Calculations on BaFeGa3 [Pm-3m] with r2SCAN yield a d_NN(Fe–Ga) of 2.37 angstrom and a d_NN(Ba–Ga) of 3.35 angstrom.
With PET-MAD-S 1.6 (machine-learned potential), we obtain for CdMg2ZnSeTe3 [Amm2] a V/N of 31 Å³/atom.
Calculations on a pair made of a scandium atom occupying a magnesium lattice site and a titanium atom occupying a magnesium lattice site (ScMg–TiMg) in rocksalt MgO with HSE06 yield a pair binding energy (positive = bound) for Fermi level at the valence band maximum of -0.89 eV, a pair binding energy (positive = bound) for Fermi level in the middle of the gap of -0.41 eV, a pair binding energy (positive = bound) for Fermi level at the conduction band minimum of 0.81 eV and a pair binding energy (positive = bound) for neutral defects of 0.81 eV.
Calculations on a monoclinic TiO (20-1)/tetragonal LaOCl (001) stack with r2SCAN+rVV10 (remark: this method failed a lab check: work of separation) yield a W_sep of 0.50 J/m^2.
With r2SCAN, we obtain for Cs2LiRh2ZnAs2Se2 [P-4m2] an incompressibility of 41 GPa.
Calculations on ZrVS4 [P2/m] with HISS yield a net spin moment of 0.2 Bohr magnetons per atom.
With the study of a molecule's splitting in DFT (r2SCAN, on a path from the gas that only a learned potential relaxed), we obtain for the (20-21) surface plane of ScZr3 [P63/mmc] (remark: on (20−21)) a r2SCAN activation energy for H2 dissociation from the gas phase of 0 eV.
Calculations on CdPo [F-43m] with r2SCAN+rVV10 yield a first moment of the normalized cadmium partial phonon density of states of 92 cm-1 and a first moment of the normalized polonium partial phonon density of states of 76 cm-1.
With r2SCAN, we obtain for BaIrF6 [R-3] an enthalpy of formation of -2.7 eV per atom.
With r2SCAN, we obtain for Fe3Sn2Ge [P6/mmm] an absolute value of the spin moment μ_S at the Fe site (SOC included) of 2.56 μ_B and a total spin magnetic moment with spin-orbit coupling of 7.04 μB per formula unit.
Calculations on electrons in ThPSe [P4/nmm] with r2SCAN + SOC (remark: The undoped crystal's own electrons and holes change the coefficient by 10 μV/K or more up to 10²¹ per cm³ at 300 K, up to 10²¹ at 600 K and up to 10²¹ at 900 K, and the second set's often at heavier doping and lower temperature too. Those values, of which some even have their sign reversed, hang on the overlap, and on giving electrons and holes the same relaxation time. r2SCAN can close a real gap) yield a thermopower S with 1e+21 carriers/cm³ at 600 K of 1 μV K⁻¹.
Calculations on KMnCl4 [C2/c] with HSE06 yield a calculated E_g of 2.4 eV.